Simulation summary

Task: estimate the DFT-r2SCAN result for hexagonal ScTiB4 [P6/mmm] ((1+1) SL) (remark: doubtful: two programs disagree under PBEsol).
Answer: c-axis resistivity due to electron-phonon scattering at 300 K 7.923 μΩ·cm